1. C12H14BrCuN2 (P-1): r2SCAN+rVV10 convex hull distance ΔE_hull 162 meV/atom, E_coh per atom 4.76 eV atom⁻¹, density ρ 1.87 g/cm³
2. LaIrAl2 (Cmcm): MACE-MPA-0 (machine-learned potential) (remark: without LO-TO splitting) highest-frequency Γ mode without LO–TO splitting 321 cm^-1
3. Fm-3m HfO2(111) on Cmce LaOS(110): r2SCAN+rVV10 interface separation energy 0.800 J/m2, shortest nearest-neighbour distance across the interface 2.47 Å, interface dipole potential 1.16 eV
4. Ruddlesden-Popper Ba4Zr3S10 (I4/mmm): r2SCAN + spin-orbit coupling (remark: The undoped crystal's own electrons and holes change the coefficient by 10 μV/K or more up to 10¹⁸ per cm³ at 600 K and up to 10¹⁹ at 900 K, and the second set's often at heavier doping and lower temperature too. Those values, of which some even have their sign reversed, hang on the gap, and on giving electrons and holes the same relaxation time. r2SCAN usually makes a gap too narrow. HSE06 gives these bands a gap of 1.18 eV) undoped electrical conductivity over relaxation time at 600 K 0.010 ×10¹⁸ per Ω m s, undoped electrical conductivity over relaxation time at 900 K 0.19 ×10¹⁸ per Ω m s
5. Cs2NaAlBr6 (Fm-3m): TM calculated energy band gap 2.9 eV
6. Cr2B3 (Cmcm): r2SCAN interband contribution to ε2 at 3 eV 13, interband contribution to ε2 at 5 eV 11
7. Mn2Pd5Ge (Pbam): r2SCAN magnitude of CQ(Ge) 26.1 MHz, highest ν_NQR(Ge) 4.35 MHz
8. Na5PuS5 (C2/m): r2SCAN convex hull distance ΔE_hull 71 meV/atom, E_coh per atom 3.51 eV atom⁻¹, density ρ 3.24 g/cm³, energy of formation including the spin-orbit interaction -1.405 eV atom⁻¹
9. Ba2Ga3Al4Ge (P-4m2), Cu_{Ge} defect, 1-in-4 replacement: LDA (remark: doubtful: it includes the strain energy of another functional's geometry) ΔE_sub 0.4 eV
10. AgPtAsS2 (100) (Cmc21), AgPtAsS2-terminated, with AgPtAsS2 beneath: r2SCAN surface relaxation Δz of the outer Ag atoms (relative to the slab center, outward positive) -0.42 Å, surface relaxation Δz of the outer Pt atoms (relative to the slab center, outward positive) -0.46 Å, surface relaxation Δz of the outer As atoms (relative to the slab center, outward positive) 0.05 Å
11. crystalline MoC deposited on ZrO2: r2SCAN with HSE06 band edges (remark: a learned potential made the glass; doubtful) p-type Schottky barrier 4.00 eV
12. stannite CuZn2GaS4: r2SCAN highest longitudinal piezoelectric constant e 0.13 C m⁻², longitudinal piezoelectric d constant maximised over direction 1.3 pC/N, maximum piezoelectric strain constant in shear 2.3 pC/N, hydrostatic piezoelectric strain coefficient (magnitude) 0.0 pC/N, piezoelectric voltage constant g33 maximized over crystal orientation 16.0 mV m/N, (k_t²)_max 0.1 %
13. PaRhSbH (P3m1): r2SCAN first-neighbor distance r(Rh–H) 1.67 Å, first-neighbor distance r(Pa–H) 2.53 Å, first-neighbor distance r(Rh–Sb) 2.63 Å
14. AlW3O8 (P-1): r2SCAN+U principal EFG component Vzz at the Al site 0.59 ×10²¹ V/m², asymmetry parameter η of the Al EFG tensor 0.28, magnitude of CQ(Al) 2.10 MHz, highest ν_NQR(Al) 0.621 MHz
15. CaCu4As2 (R-3m): r2SCAN elastic constant C11 177 GPa, elastic constant C12 76.2 GPa, elastic constant C13 45.2 GPa, elastic constant C33 137 GPa, elastic constant C44 19.9 GPa, elastic constant C14 29.7 GPa
16. Mg4Al7Ge (C2), dopants on mutually distant sites: PBEsol (remark: doubtful) defect pairing energy (negative when pairing is favourable) -0.074 eV